Computed values

Crystal	Symmetry	Method	Result
In3GaTe2S2	P3m1	r²SCAN+D3(BJ)	unit cell volume 237.8 Å³; number of formula units Z 1
RbNaCoO3	C2/c	r²SCAN+U	unit cell volume 337.2 Å³; number of atoms in the cell 24
hexagonal LiPt	P-6m2	DFT-r2SCAN	unit cell volume (Z = 1) 27.20 Å³; volume per atom 13.60 Å³
orthorhombic Au6PbBi	Pmm2	DFT-PBEsol	unit cell volume 162.9 Å³; number of formula units Z 1